Computed values

La2AgIn3 (P3m1, trigonal), under 4.5 GPa
functional: r2SCAN
frequency of the lowest Γ-point optical mode (negative values denote imaginary frequencies): 82.98 cm⁻¹

PdFe8 (I4/mmm, tetragonal)
functional: PBEsol
frequency of the lowest Γ-point optical mode (negative values denote imaginary frequencies): 109.4 cm⁻¹